DFT results

Co3NiCu2Sn2 (Fmmm) by PBEsol → volume of the unit cell (32 atoms) 404.9 Å³, volume per atom 12.65 Å³
tetragonal CrPt₄ (I4/m, #87) by SevenNet-l3i5 (machine-learned potential) (remark: not the ground state) → volume of the conventional unit cell 151.1 Å³, number of atoms in the cell 10
monoclinic Ge₂Sc₂SeTe₄ (Cm, #8) by PBEsol → cell volume 484.5 Å³, number of atoms in the cell 18
CaTi2O4-type triiron tetraoxide by r2SCAN+U → cell volume 276.4 Å³, number of formula units Z 4, volume per atom 9.870 Å³